{"compound": "CaZrO3 (calcium zirconium oxide)", "space_group": "No. 140", "method": "PBE", "unit cell volume (20 atoms) [Å³]": 269.1, "volume per atom [Å³]": 13.45}
{"compound": "Ga2InSb3", "space_group": "No. 156", "method": "PET-MAD-S 1.6 (machine-learned potential)", "unit cell volume (Z = 1) [Å³]": 185.7}
{"compound": "MnCoFe3Ni3", "space_group": "No. 115", "method": "SevenNet-l3i5 (machine-learned potential)", "remark": "not the ground state", "unit cell volume [Å³]": 87.96, "number of formula units Z": 1}
{"compound": "rhombohedral lanthanum aluminum oxide", "space_group": "No. 167", "method": "r2SCAN", "unit cell volume (hexagonal axes, 30 atoms) [Å³]": 327.3}
{"compound": "MgBeCu2F8", "space_group": "No. 2", "method": "SevenNet-l3i5 (machine-learned potential)", "unit cell volume [Å³]": 127.7, "number of formula units Z": 1}
{"compound": "Cr2C (dichromium carbide)", "space_group": "No. 140", "method": "SevenNet-l3i5 (machine-learned potential)", "unit cell volume [Å³]": 108.1, "number of formula units Z": 4}
{"compound": "RbSb", "space_group": "No. 19", "method": "LAK", "unit cell volume [Å³]": 718.6, "number of atoms in the cell": 16}
{"compound": "MgCdZn2O4", "space_group": "No. 8", "method": "PBEsol", "unit cell volume [Å³]": 206.3, "number of formula units Z": 2}
{"compound": "YGa2", "space_group": "No. 191", "method": "SevenNet-0 (machine-learned potential)", "unit cell volume (3 atoms) [Å³]": 63.52}
{"compound": "BiGaSe3", "space_group": "No. 40", "method": "r2SCAN+rVV10", "unit cell volume (20 atoms) [Å³]": 580.2}
{"compound": "Ba4Ag8SnBiAs6", "space_group": "No. 121", "method": "r2SCAN", "unit cell volume (40 atoms) [Å³]": 980.5}
{"compound": "InGaAl2O6", "space_group": "No. 8", "method": "vdW-DF-C09", "unit cell volume [Å³]": 218.0, "number of formula units Z": 2, "volume per atom [Å³]": 10.90}
{"compound": "TaNbO5", "space_group": "No. 11", "method": "PET-OMat-S (machine-learned potential)", "unit cell volume [Å³]": 201.6, "number of formula units Z": 2}
{"compound": "GaAl2As3", "space_group": "No. 156", "method": "GFN1-xTB (tight binding)", "unit cell volume [Å³]": 134.6, "number of atoms in the cell": 6}
{"compound": "TiFe3", "space_group": "No. 123", "method": "PBE", "remark": "doubtful", "unit cell volume (4 atoms) [Å³]": 49.05}
{"compound": "Sr2GaTaN4", "space_group": "No. 99", "method": "PBEsol", "unit cell volume [Å³]": 119.4, "number of formula units Z": 1, "volume per atom [Å³]": 14.92}